## K₂FeGaO₄ (space group I4̄)
r²SCAN+rVV10 results
volume per atom: 15.1 Å^3/atom

## CsCaBi (space group Cmcm)
r²SCAN+rVV10 results
heat of formation: -0.88 eV/atom

## Li₃TlF₆ (space group R3)
r²SCAN results
magnetic moment per atom: 0.00 Bohr magnetons per atom

## AlB2-type CaGa2 (space group P6/mmm)
r²SCAN, from the Fermi surface results
directionally averaged Drude plasma energy: 4.48 eV

## PbSiO₃ (lead(II) metasilicate) (space group Pm3̄m)
r²SCAN results
D_calc: 9.21 g/cc
energy above the lowest-energy combination of other phases: 412 meV atom⁻¹
cohesive energy Ec: 5.16 eV/atom
expt.: PbSiO3 (phase not stated): density 6.49 g/cm³ (given as specific gravity)

## Ba₅Co₅O₁₄ (space group P3̄m1)
r²SCAN+U results
remark: the magnetic order is undecided
magnetic moment per atom: 0.46 Bohr magnetons per atom

## BiBr₃ (bismuth(III) bromide) (space group Cmcm)
HSE06 results
computed min. direct gap: 2.01 eV

## ZrGe2F6 (space group C2/m)
r²SCAN+D4 results
heat of formation: -2.72 eV/atom

## CsSnP (space group P4/nmm)
PBEsol results
direction-averaged hole mass mh (harmonic mean): 0.890 m0
polycrystalline shear modulus in the Voigt-Reuss-Hill approximation: 7.58 GPa
VRH Young's modulus: 18.91 GPa
C11: 21.09 GPa
C12: 9.16 GPa

## Ba₂Mn₂SbPF₂ (space group P4mm)
HSE06 results
computed min. direct gap: 1.32 eV

## Ta₃O₇F (space group Pmmn)
r²SCAN, of the electrons alone, at long wavelengths results
optical birefringence: 0.384
refractive index (RI): 2.241

## AgZn₂GaTe₄ (space group Pmn2₁)
r²SCAN+rVV10 results
D_calc: 5.84 g/cc
energy above the lowest-energy combination of other phases: 9 meV atom⁻¹
cohesive energy Ec: 2.86 eV/atom